Computed values

r2SCAN predicts that Ca3ScRhO6 (calcium scandium rhodium oxide) in R-3c, rhombohedral (absolute temperature 300 K) has a lattice thermal conductivity within one 100 nm grain (a) of 3.1 W/(m K), a lattice thermal conductivity within one 100 nm grain (b) of 3.1 W/(m K) and a lattice thermal conductivity within one 100 nm grain (c) of 6.2 W/(m K). r2SCAN predicts that SrHfGeO5 in C2/c, monoclinic (absolute temperature 600 K) has a lattice thermal conductivity within one 100 nm grain (a) of 1.5 W/(m K), a lattice thermal conductivity within one 100 nm grain (b) of 1.3 W/(m K) and a lattice thermal conductivity within one 100 nm grain (c) of 1.4 W/(m K).